Simulation summary

Formula  Symmetry  System  Method  Computed direct gap E_g,dir [eV]
NaKTe  F-43m  -  AM05  2.179
trigonal BrCa₂H₃  P3̄m1, No. 164  uniaxial strain ∥ [0001]: +0.8%  PBEsol  1.703